* intermetallic TaRh$_{6}$Pt$_{2}$ [C2/m, #12]: r²SCAN mean interband ε2 from 800 to 2500 nm 97
* HfTaNi4 [Imma]: r²SCAN mean interband ε2 from 800 to 2500 nm 19
* intermetallic Ti$_{3}$Ta$_{3}$Ir$_{2}$ [R32, #155]: r²SCAN mean interband ε2 from 800 to 2500 nm 50
* intermetallic Nb$_{7}$Ir$_{6}$ [R$\bar{3}$m, #166]: r²SCAN mean interband ε2 from 800 to 2500 nm 61